Calculated properties

AgCu2NbSe4 (P-42m), holes by r2SCAN + SOC => Seebeck coefficient at 600 K (doping 1e+18 per cm³) 637 μV/K, Seebeck coefficient at 600 K (doping 1e+19 per cm³) 439 μV/K, Seebeck coefficient at 600 K (doping 1e+20 per cm³) 250 μV/K, Seebeck coefficient at 600 K (doping 1e+21 per cm³) 102 μV/K
cubic CuSbF6 (Fm-3m), holes by r2SCAN + SOC (remark: The undoped crystal's own electrons and holes change the coefficient by 10 μV/K or more up to 10²¹ per cm³ at 300 K, up to 10²¹ at 600 K and up to 10²¹ at 900 K, and the second set's often at heavier doping and lower temperature too. Those values, of which some even have their sign reversed, hang on the overlap, and on giving electrons and holes the same relaxation time. r2SCAN can close a real gap. HSE06 gives these bands a gap of 0.42 eV) => Seebeck coefficient at 600 K (doping 1e+18 per cm³) -29 μV/K, Seebeck coefficient at 600 K (doping 1e+19 per cm³) -29 μV/K, Seebeck coefficient at 600 K (doping 1e+20 per cm³) -24 μV/K, Seebeck coefficient at 600 K (doping 1e+21 per cm³) 25 μV/K